formula; symmetry; functional; largest static nonlinear optical coefficient d for parallel polarisations [pm/V]; static powder d_eff [pm/V]
Cs2S2O6; P63mc; r2SCAN, static, by perturbation theory; 0.23; 0.196